Calculated properties

Within r2SCAN, by a search for non-collinear orders, tetragonal Al₂Mn₃MoGe₂ (P4̄m2) is found to have a net magnetic moment (non-collinear calculation) of 4.65 μB per formula unit. monoclinic Os₃Mn₂La₃O₁₄ (C2) was studied in r2SCAN+U, by a search for non-collinear orders, where its net magnetic moment (non-collinear calculation) equals 0.00 μB per formula unit. Within r2SCAN, by a search for non-collinear orders, tetragonal Nb₅Os₃K₈O₂₄ (I4/mmm) is found to have a net magnetic moment (non-collinear calculation) of 1.02 μB per formula unit.